DFT results

compound	symmetry	functional	remark	Fe₅Co₄Ni–Ru₅Co₄Ni mixing energy (P4/m endmembers as reference) [meV/atom]
NiCo₄RuFe₄	#6	MACE-MPA-0 (machine-learned potential)	doubtful: the cell and its end members may not have kept one structure	40.55